DFT results

Q: What does LDA give for fcc argon (at 8 GPa) (remark: doubtful)?
A: The orientationally averaged effective hole mass (harmonic average) is 1.153 m_e.

Q: What does r2SCAN give for CaLa2In (P4/mmm)?
A: The imaginary dielectric function ε_2 (interband only) at 0.5 eV is 49, the imaginary dielectric function ε_2 (interband only) at 0.75 eV is 39, the imaginary dielectric function ε_2 (interband only) at 1 eV is 38, the imaginary dielectric function ε_2 (interband only) at 1.25 eV is 35, the imaginary dielectric function ε_2 (interband only) at 1.5 eV is 26 and the imaginary dielectric function ε_2 (interband only) at 2 eV is 16.

Q: What does HSE06 give for Au2Zn (P63/mmc)?
A: The calculated energy band gap is 0.00 eV.

Task: estimate the r2SCAN result for HfTiN2 (R-3m).
Answer: electron-phonon coupling parameter λ_ep 0.79, percentage of the electron-phonon coupling constant λ from the three lowest branches 38 %, T_c 11 K, anisotropic superconducting transition temperature 11 K, Tc (McMillan) 12 K and superconducting transition temperature from the Allen–Dynes formula 12 K

Task: estimate the r2SCAN result for Y2AcS4 (Cmcm).
Answer: density of states at the Fermi level with spin-orbit coupling 0.26 per eV per atom

Task: estimate the PBEsol result for 3R beta-CuCNS.
Answer: stiffness matrix element C33 235.0 GPa, stiffness matrix element C44 9.16 GPa, VRH Poisson's ratio 0.360, v_L (polycrystal) 5.123 km/s, polycrystalline transverse sound velocity 2.396 km/s and elastic-constant Debye temperature T_D 314.5 K

Q: What does r2SCAN give for Y5Zn2Sb (I4/mcm)?
A: The absorption cross section per unit volume of a small sphere in water from 400 to 700 nm is 24 μm²/μm³ and the absorption cross section per unit volume of a small sphere in water from 700 to 1350 nm is 6.2 μm²/μm³.

Task: estimate the r2SCAN result for CaCo2In9 (P6/mmm).
Answer: average QTAIM charge of Ca 1.43 e, average QTAIM charge of Co -0.52 e and average QTAIM charge of In -0.04 e

Q: What does r2SCAN+rVV10 give for CsHg2VBr8 (P-1)?
A: The energy separation to the next valence band of the same spin is 0.10 eV.

Task: estimate the r2SCAN result for U2Co2In (P4/mbm).
Answer: bulk modulus B 90 GPa

Q: What does r2SCAN+rVV10 give for C18H12Cl2MnN6 (P-1)?
A: The formation energy relative to the convex hull is 221 meV per atom, the cohesive energy E_c is 5.26 eV atom⁻¹ and the mass per unit volume is 1.69 g/cm³.

Q: What does r2SCAN give for Sm3Cu4Ge4 (Immm)?
A: The average interband dielectric loss factor ε″ over the 800–2500 nm band is 19.

Task: estimate the r2SCAN+U result for Cu2NiO3 (Pmmn).
Answer: average QTAIM charge of Cu 1.13 e, average QTAIM charge of Ni 1.31 e and average QTAIM charge of O -1.19 e

Task: estimate the HSE06+SOC result for hole carriers in beta-zirconium diiodide.
Answer: peak relaxation-time-normalized power factor at 300 K with S at least 100 μV K⁻¹ in absolute value 7.7 ×10¹⁰ W/(m K² s)

Q: What does r2SCAN+rVV10 give for AgSn3Se4 (I4/mmm)?
A: The V_zz(Ag) is 1.96 ×10²¹ V/m² and the Ag quadrupolar asymmetry parameter η_Q is 0.00.

Q: What does PET-OMAD-S (machine-learned potential) give for Zn3STe2 (Imm2)?
A: The mean atomic volume is 24.8 Å^3/atom.

Task: estimate the r2SCAN+rVV10 result for Pm-3m TiIr3(110) on P-4m2 HgCdTe2(100) [zincblende (110)].
Answer: minimum atom–atom distance between film and substrate 2.65 angstrom and interfacial dipole shift 0.31 eV

Q: What does r2SCAN give for rocksalt yttrium nitride?
A: The modulus of elasticity in shear is 129 GPa and the Young modulus is 308 GPa.

Q: What does r2SCAN give for YCuW2O8 (P2/c) (at 300 K)?
A: The κ-weighted median phonon group velocity for transport along the most conductive direction is 1.7 km/s and the median phonon lifetime (heat-carrying modes, κ_max direction) is 2.8 ps.

Task: estimate the r2SCAN+SOC result for electrons in Sr3AlAs3 (Cmce).
Answer: thermoelectric power (TEP) at 900 K with doping of 1e+18 per cubic centimetre -591 μV K⁻¹, thermoelectric power (TEP) at 900 K with doping of 1e+19 per cubic centimetre -396 μV K⁻¹, thermoelectric power (TEP) at 900 K with doping of 1e+20 per cubic centimetre -214 μV K⁻¹ and thermoelectric power (TEP) at 900 K with doping of 1e+21 per cubic centimetre -83 μV K⁻¹

Task: estimate the PET-OMat-S (machine-learned potential) result for gold-site cobalt (site 2 of 4) in Au9AgIn2 (P4/mmm) (1 in 18).
Answer: substitution energy 0.70 eV

Task: estimate the r2SCAN result for Y2RuSn (P4/mmm).
Answer: modulus of elasticity in shear 31.7 GPa, Young modulus 83.9 GPa, Poisson ratio 0.33, mass per unit volume 7.06 g/cm³, incompressibility K 79.1 GPa and universal anisotropy factor A_U 1.0

Task: estimate the r2SCAN result for Ta5Nb6Pt (Immm).
Answer: imaginary dielectric function ε_2 (interband only) at 3 eV 16 and imaginary dielectric function ε_2 (interband only) at 5 eV 17

Q: What does r2SCAN with HSE06 band edges give for Ga3Pt on amorphous Al2O3 (remark: a learned potential made the glass; doubtful)?
A: The hole injection barrier is 4.473 eV.